yttrium iridium copper boride (YIr2CuB) (space group P4/mmm), iridium-193 Mössbauer spectra by r²SCAN => isomer shift against Ir metal (Ir) 0.28 mm/s
LaIr2In5 intermetallic (space group Immm), iridium-193 Mössbauer spectra by r²SCAN => isomer shift against Ir metal (Ir) -0.05 mm/s